## cubic Ba₇Mo₄Tc₄O₂₄ (P-43m, no. 215)
DFT (r2SCAN) results
net magnetisation per formula unit: 6.00 Bohr magnetons